[r2SCAN+rVV10] V3S5Se (Cm): volume of the unit cell = 314.1 Å³, number of atoms in the cell = 18
[PBEsol] PbAl2SnO6 (R32): volume of the unit cell (hexagonal axes) = 318.9 Å³, number of atoms in the cell = 30
[HSE06] CuPtSn8 (C222): volume of the conventional unit cell = 477.0 Å³, number of atoms in the cell = 20
[PBEsol] Ta2VPd9 (P4/mmm): unit cell volume = 177.7 Å³, number of atoms in the cell = 12, volume per atom = 14.81 Å³
[r2SCAN+rVV10] NaBaLaI3Br3 (P-6): unit-cell volume = 297.9 Å³, number of atoms in the cell = 9, volume per atom = 33.10 Å³
[r2SCAN] Co5Al4P2 (P-3m1): unit cell volume = 129.8 Å³, number of atoms in the cell = 11
[LDA] YScInAl (P4mm): unit cell volume (Z = 1) = 85.53 Å³
[r2SCAN-L] SrLaZr2O6 (I-42m): unit cell volume = 279.9 Å³, number of atoms in the cell = 20
[rev-vdW-DF2] CdSnSe2 (C2/m): conventional cell volume (Z = 2) = 207.6 Å³
[SOGGA] TaW3 (P4/mmm): conventional cell volume (4 atoms) = 64.14 Å³
[r2SCAN] BaRh (P6_3/mmc): cell volume (Z = 2) = 119.8 Å³, volume per atom = 29.94 Å³
[LDA] Ta2NiS4 (P-3m1) (remark: doubtful): unit cell volume (7 atoms) = 109.0 Å³